First-principles data

Within r²SCAN+U, Zr$_{15}$VO$_{32}$ (P1, no. 1) is found to have a net spin moment of 0.02 μ_B/atom. Within HSE06, NbRh$_5$ (Cmmm, no. 65) is found to have a Θ$_D$ (elastic) of 499.8 K. Ag$_2$Mn$_2$Fe(PO$_4$)$_3$ (C2, no. 5) was studied in r²SCAN+U, where its net spin moment equals 0.25 μ_B/atom. Within r²SCAN, MnNi9Ge2 (P4/mmm) is found to have a L* value of 84, a colour parameter a* of -1, a b* coordinate in CIELAB colour space of 5 and a CIELAB chroma C* of 5. Within optB88-vdW, ordered VSeBr$_{0.5}$Cl$_{0.5}$ (Pm, no. 6) is found to have a net spin moment of 0.67 μ_B/atom. Within r²SCAN+rVV10, TaOSCl7 (Pnma) is found to have an E$_{coh}$ (SOC) of 3.55 eV per atom. Ba2GaGeAs (P21/m) was studied in r²SCAN+rVV10, where its occupied As 4p band centre relative to E$_F$ equals -1.87 eV. Within r²SCAN, a complex of a sulfur atom occupying an oxygen lattice site and a magnesium atom occupying a gallium lattice site in beta-gallium oxide (remark: S_O(+4) may not be converged; the host may rearrange around S_O(+4)) is found to have an E$_{bind}$ for (Mg$_{\mathrm{Ga}}$-S$_{\mathrm{O}}$)$^{3+}$ from Mg$_{\mathrm{Ga}}^{-}$ + S$_{\mathrm{O}}^{4+}$ (isolated defects minus complex) of 1.96 eV.